Q: What does r2SCAN give for Au4In (#74)?
A: The ρλ along the worst axis is 17.6 ×10⁻¹⁶ Ω m².